DFT results

Compound & Symmetry & Case & Method & Remark & Result \\
\hline
cubic Bi12SnO20 & I23, cubic & aluminum at the tin position & r2SCAN, against HSE06's band edges & - & donor ionization energy 3.01 eV; acceptor level above the VBM 0.51 eV; deepest defect level measured from the nearest band edge 0.51 eV; photon energy ħω_max at the maximum of the defect emission band 2.36 eV; classical barrier for nonradiative carrier capture 2.03 eV \\
8H-SiC & P63mc, hexagonal & chromium at the silicon position & r2SCAN, against HSE06's band edges & - & donor ionization energy 2.14 eV; deepest defect level measured from the nearest band edge 0.52 eV \\
monoclinic ordered CuIn0.5Ga0.5TeSe & C2, monoclinic & lithium interstitial & a hydrogen-like model (on r2SCAN+rVV10's band mass) & a hydrogen-like estimate & donor ionization energy 0.01 eV; deepest defect level measured from the nearest band edge 0.01 eV \\
hexagonal BaSn3O4 & P-62c, hexagonal & silicon interstitial & r2SCAN, against HSE06's band edges & - & donor ionization energy 0.73 eV; acceptor level above the VBM 2.31 eV; deepest defect level measured from the nearest band edge 1.24 eV \\
delafossite CuAlO2 & R-3m & interstitial Co & r2SCAN, against HSE06's band edges & - & donor ionization energy 0.79 eV; deepest defect level measured from the nearest band edge 0.88 eV \\
tetragonal BeCN2 & I-4m2, tetragonal & calcium interstitial & r2SCAN, against HSE06's band edges & - & donor ionization energy 2.89 eV; acceptor level above the VBM 3.11 eV; deepest defect level measured from the nearest band edge 2.12 eV \\
ordered Hf0.5Zr0.5O2 & P-4m2, tetragonal & cobalt at the hafnium position & r2SCAN, against HSE06's band edges & - & donor ionization energy 4.58 eV; acceptor level above the VBM 1.48 eV; deepest defect level measured from the nearest band edge 2.41 eV \\
tetragonal Ag2CuPTe4 & I-4, tetragonal & gallium interstitial & a hydrogen-like model (on r2SCAN+rVV10's band mass) & a hydrogen-like estimate & donor ionization energy 0.02 eV; deepest defect level measured from the nearest band edge 0.02 eV \\
Cu2HgSiS4 & Pmn21 & Fe on Cu's site & r2SCAN, against HSE06's band edges & - & donor ionization energy 0.36 eV; deepest defect level measured from the nearest band edge 0.36 eV; photon energy ħω_max at the maximum of the defect emission band 1.12 eV; classical barrier for nonradiative carrier capture 1.96 eV \\
orthorhombic BeGeN2 & Pna21, orthorhombic & sodium interstitial & r2SCAN, against HSE06's band edges & - & donor ionization energy 0.85 eV; acceptor level above the VBM 4.18 eV; deepest defect level measured from the nearest band edge 0.85 eV \\
orthorhombic Ba3SiTe5 & Pna21, orthorhombic & hydrogen interstitial & r2SCAN, against HSE06's band edges & - & donor ionization energy 1.15 eV; acceptor level above the VBM 0.83 eV; deepest defect level measured from the nearest band edge 0.83 eV; formation energy of H_i⁺ at the VBM 0.41 eV \\
tetragonal ordered Cd0.5Zn0.5SiP2 & I-4, tetragonal & fluorine interstitial & r2SCAN, against HSE06's band edges & - & donor ionization energy 1.28 eV; acceptor level above the VBM 0.85 eV; deepest defect level measured from the nearest band edge 0.85 eV \\
Al2AsP & P-4m2 & interstitial Ni & r2SCAN, against HSE06's band edges & - & donor ionization energy 1.29 eV; deepest defect level measured from the nearest band edge 0.63 eV \\
wurtzite ZnO & - & sulfur interstitial & r2SCAN, against HSE06's band edges & - & donor ionization energy 1.27 eV; deepest defect level measured from the nearest band edge 1.26 eV \\
orthorhombic RaSi5PN9 & Pmn21, orthorhombic & chlorine interstitial & r2SCAN, against HSE06's band edges & - & donor ionization energy 2.01 eV; deepest defect level measured from the nearest band edge 2.01 eV; acceptor level above the VBM 2.70 eV \\
ordered inverse spinel Mg2TiO4 & - & vacant oxygen site & r2SCAN, against HSE06's band edges & - & donor ionization energy 1.16 eV; deepest defect level measured from the nearest band edge 1.50 eV \\